Computed values

SnGe8C (R3m) by r2SCAN meta-GGA => unit-cell volume (hexagonal axes) 654.8 Å³, number of formula units Z 3
monoclinic Fe3Al2Si3O12 (Cc, No. 9) by r2SCAN+U => unit cell volume 1534 Å³, number of formula units Z 8
rhombohedral LiNbO3 (R3m, No. 160) by PW91 => conventional cell volume (hexagonal axes) 189.8 Å³, number of atoms in the cell 15
tetragonal WMo2Co2 (I4mm, No. 107) by r2SCAN meta-GGA => unit cell volume (10 atoms) 137.3 Å³, volume per atom 13.73 Å³
K2BaSnSeS3 (Cc) by r2SCAN meta-GGA => unit cell volume 951.0 Å³, number of atoms in the cell 32, volume per atom 29.72 Å³
LiMgPdPb (F-43m) by vdW-DF3-opt1 => conventional cell volume 285.3 Å³, number of formula units Z 4, volume per atom 17.83 Å³
monoclinic In2Ga4PSb5 (Cm, No. 8) by GGA-PBEsol => unit cell volume 695.2 Å³, number of formula units Z 2
FePtNi2 (P2/m) by GGA-PBE => unit cell volume 50.28 Å³, number of atoms in the cell 4
PdCuAl3 (Cmc21) by r2SCAN meta-GGA => volume of the conventional unit cell 284.4 Å³, number of formula units Z 4
triclinic Bi4Ge4O10(BO4)(AsO4) (P-1, No. 2) by HSE06 hybrid DFT => volume of the unit cell 823.8 Å³, number of formula units Z 2, volume per atom 14.71 Å³
orthorhombic CuAl3P2S2 (Pmn2_1, No. 31) by r2SCAN meta-GGA => unit cell volume 310.6 Å³, number of formula units Z 2, volume per atom 19.41 Å³
monoclinic Ba4Pd (P2/m, No. 10) by r2SCAN+rVV10 => unit cell volume 262.6 Å³, number of atoms in the cell 5